Calculated properties

[r2SCAN+U] Cr2VO5 (chromium vanadium oxide) [C2/c, no. 15]: cell volume (Z = 4) = 309.8 Å³
[r2SCAN+rVV10] HoRh3Si7 (holmium rhodium silicide) [R-3c, no. 167]: unit cell volume (hexagonal axes, 66 atoms) = 982.7 Å³
[rVV10] Ga2SnPbSe2 (gallium tin lead selenide) [R3m, no. 160] (remark: doubtful: the cells may differ in a second way, such as a distortion that only some of them made, so their differences needn't come from the stated change): unit-cell volume (hexagonal axes, 18 atoms) = 497.1 Å³
[PBEsol] MgPdTe4 (magnesium palladium telluride) [P21/c, no. 14]: unit cell volume (12 atoms) = 316.2 Å³
[Stillinger-Weber (force field)] ordered ZnS0.5Se0.5 [R3m, no. 160]: cell volume V (hexagonal axes, 12 atoms) = 257.1 Å³
[MEAM (force field)] hcp Cu [P63/mmc]: cell volume = 23.61 Å³, number of atoms in the cell = 2, volume per atom = 11.81 Å³
[r2SCAN] TlZrTaO6 (thallium zirconium tantalum oxide) [P42nm, no. 102]: volume of the unit cell (18 atoms) = 233.8 Å³
[HSE06] ZrGaAl2 intermetallic [P4/mmm, no. 123]: cell volume V = 68.03 Å³, number of formula units Z = 1
[r2SCAN] TaW2As (tantalum tungsten arsenide) [P4/nmm, no. 129]: unit cell volume = 133.0 Å³, number of atoms in the cell = 8, volume per atom = 16.62 Å³
[r2SCAN+D3(BJ)] HfSnPtS6 (hafnium tin platinum sulfide) [P3m1, no. 156]: volume of the conventional unit cell (9 atoms) = 191.3 Å³, volume per atom = 21.25 Å³
[PBEsol] ZnGa2S4 [I-42m]: unit cell volume = 283.7 Å³, number of formula units Z = 2, volume per atom = 20.26 Å³
[LDA] AgCoO2 (silver cobalt oxide) [R-3m, no. 166]: unit cell volume (hexagonal axes, 12 atoms) = 120.7 Å³